Simulation summary

At the PBE level, the Si–CH2–Si dimer with NC on the left and CH3 on the right at −1% applied strain shows a sum of the strain and steric energies of 1.09 eV per dimer and an ionization potential of 5.91 eV.
According to PBE, a surface of HO–Si–CH2–Si(O)(O)–F dimers strained by +1.5% has a sum of the strain and steric energies of 0.32 eV per dimer and an ionization potential of 4.46 eV.